Computed values

When Na4Cd3ZnF12 (R3) is calculated with r2SCAN meta-GGA, the theoretical density is 4.39 g cm⁻³, the energy above the convex hull of competing phases is 25 meV/atom and the E_coh is 3.65 eV atom⁻¹.